Calculated properties

Formula & Space group & Theory & Result \\
\hline
BiSbSeTe2 & #166 & DFT-LDA & unit cell volume (hexagonal axes, 30 atoms) 910.2 Å³; volume per atom 30.34 Å³ \\
SrCoAl4 & #51 & r2SCAN meta-GGA & unit cell volume 226.2 Å³; number of formula units Z 2 \\
Ta9Sn2Pb & C2/m & SCAN+rVV10 & unit cell volume 437.4 Å³; number of formula units Z 2; volume per atom 18.22 Å³ \\
CrO(PO4) & #85 & r2SCAN+U+rVV10 & unit cell volume (Z = 2) 152.5 Å³ \\
LaIr4Se8 & R-3m & r2SCAN meta-GGA & unit cell volume (hexagonal axes) 924.7 Å³; number of formula units Z 3 \\
Fe4Co6Ni5Pd & #1 & MACE-MPA-0 (machine-learned potential) & unit cell volume 185.2 Å³; number of formula units Z 1; volume per atom 11.57 Å³ \\
ScB2C2 & I4/mcm & LAK & unit cell volume (Z = 4) 185.1 Å³ \\
Mo2Rh2Pt & C2/c & r2SCAN meta-GGA & unit cell volume 292.8 Å³; number of formula units Z 4 \\